First-principles data

According to r2SCAN, the (11-20) CaRuGa2 surface (space group R-3m, no. 166) (10.5 Å thin film) has a mean nearest-neighbor separation of 2.625 angstrom, a film thickness (nucleus to nucleus) of 8.460 angstrom and a shortest interatomic distance d_min of 2.434 angstrom.
According to r2SCAN, TmCoGe2 (space group Cmcm, no. 63) has a ratio of absorption cross-section to particle volume for a small sphere suspended in water at wavelengths of 400 to 700 nm of 15 μm²/μm³ and a ratio of absorption cross-section to particle volume for a small sphere suspended in water at wavelengths of 700 to 1350 nm of 8.1 μm²/μm³.
According to r2SCAN, MgHg3S2Te2 (space group R3m) has a min. optical phonon freq. at Γ (imag. as negative) of 17.16 1/cm.
According to r2SCAN, MgZrN2 (space group R-3m, no. 166) has an electron DOS mass m_de of 1.0 mₑ, a N_C (300 K) of 2.5e+19 per cm³, a ΔE to next CB of 4.20 eV, a m_h* of 0.97 mₑ, a density of states effective mass of holes of 2.9 mₑ and a valence band effective density of states N_v at 300 K of 1.3e+20 per cm³.